Simulation summary

With rev-vdW-DF2, we obtain for ZrGeTe (P4/nmm) a volume of the conventional unit cell (6 atoms) of 130.2 Å³.

Calculations on body-centered cubic elemental cadmium with PET-MAD-S 1.6 (machine-learned potential) yield a volume of the conventional unit cell of 43.68 Å³, a number of atoms in the cell of 2 and a volume per atom of 21.84 Å³.

With PW91, we obtain for zinc-blende InSb (F-43m) a unit-cell volume (Z = 4) of 291.9 Å³ and a volume per atom of 36.49 Å³.

With r2SCAN+rVV10, we obtain for Li3TcO5 (Pc) a unit cell volume of 184.1 Å³ and a number of atoms in the cell of 18.

With DFT (r2SCAN), we obtain for Ni4Au2Sn7 (C2/m) a unit-cell volume (Z = 2) of 501.8 Å³.

With DFT (r2SCAN), we obtain for Li3La3Sn2S8 (R3m) a volume of the unit cell (hexagonal axes) of 1138 Å³ and a number of atoms in the cell of 48.

With HSE03, we obtain for Hg2Pb2AsP2Sb (C2) a unit cell volume of 478.7 Å³, a number of formula units Z of 2 and a volume per atom of 29.92 Å³.

With PET-MAD-S 1.6 (machine-learned potential), we obtain for Lu3C2 (P-3m1) a unit cell volume of 91.97 Å³ and a number of formula units Z of 1.

With DFT (r2SCAN), we obtain for Ba2Au3Ga4Al (P-4m2) a volume of the conventional unit cell (Z = 1) of 226.7 Å³.

With rev-vdW-DF2, we obtain for PdIn2I8 (C2/m) a conventional cell volume (22 atoms) of 912.1 Å³ and a volume per atom of 41.46 Å³.

Calculations on RbMnVS4 (I-4) with DFT-PBE yield a volume of the conventional unit cell (14 atoms) of 396.9 Å³.

With MACE-MPA-0 (machine-learned potential), we obtain for Co2NiSi6 (P-3m1) a cell volume V of 117.7 Å³, a number of formula units Z of 1 and a volume per atom of 13.08 Å³.